C10H6Cl2N4 [P-1] / r²SCAN+D4 / conventional cell volume 510.1 Å³ / number of formula units Z 2
NiAs-type MnSb / PBE / conventional cell volume (Z = 2) 80.36 Å³
CoAl [R-3m] / SevenNet-0 (machine-learned potential) / cell volume V (hexagonal axes, Z = 3) 76.75 Å³
NiGe [P4/nmm] / PBEsol / volume of the conventional unit cell 51.21 Å³ / number of formula units Z 2 / volume per atom 12.80 Å³
wurtzite CuCl [P63mc] / GFN1-xTB (tight binding) / cell volume V 83.66 Å³ / number of formula units Z 2
MgZn7O8 [P3m1] / MACE-MPA-0 (machine-learned potential) / unit cell volume (16 atoms) 198.0 Å³
HfNbO₄ [Pc] / PBEsol / volume of the conventional unit cell 127.6 Å³ / number of formula units Z 2
Zn₃SnO [Pm-3m] / r²SCAN+rVV10 / volume of the conventional unit cell (5 atoms) 77.10 Å³ / volume per atom 15.42 Å³
MgAgP [P4/nmm] / PET-MAD-S 1.6 (machine-learned potential) / unit cell volume (Z = 2) 105.8 Å³
Pd₄Cd₃Ag₂ [Immm] / r2SCAN / cell volume V 304.2 Å³ / number of atoms in the cell 18
CsTiO₆I [P312] / MACE-MPA-0+D3(BJ) (machine-learned potential) / volume of the unit cell 160.6 Å³ / number of atoms in the cell 9
TiSeTe [P63mc] / HSE06+D3(BJ) / unit cell volume 138.8 Å³ / number of atoms in the cell 6
LaBi₂O₄Br [P4/mmm] / vdW-DF3-opt1 / volume of the conventional unit cell 146.0 Å³ / number of atoms in the cell 8
PrLuSe₃ [Cmcm] / optB86b-vdW / unit cell volume (Z = 4) 520.2 Å³ / volume per atom 26.01 Å³
CaAl2Si2 [P-3m1] / PET-OMAD-S (machine-learned potential) / conventional cell volume (Z = 1) 103.1 Å³
W₂TaMoGe₂Si₆ [I4mm] / MACE-MPA-0 (machine-learned potential) / unit-cell volume (24 atoms) 338.5 Å³
epsilon-Bi2O3 [Pccn] / r2SCAN / conventional cell volume (20 atoms) 363.8 Å³
Ta₉Co₂S₆ [P-62m] / SevenNet-l3i5 (machine-learned potential) / volume of the conventional unit cell 307.9 Å³ / number of atoms in the cell 17
SrCO3 [R3m] / r2SCAN / cell volume V (hexagonal axes, Z = 3) 192.3 Å³
Mg2SnO4 [P4122] / r2SCAN / unit cell volume (Z = 4) 322.8 Å³
Ba₂Mo₂PO₅ [P4/mmm] / HSE06 / unit-cell volume 143.9 Å³ / number of atoms in the cell 10
Ba2Ag5BiSe5S [Cm] / r²SCAN+rVV10 / unit cell volume 708.5 Å³ / number of atoms in the cell 28
TiPtCuAl3 [Amm2] / PET-MAD-S 1.6 (machine-learned potential) / cell volume (Z = 2) 173.7 Å³
Sr₂TaNb₄O₉ [P4/mmm] / r2SCAN / cell volume (16 atoms) 207.4 Å³ / volume per atom 12.96 Å³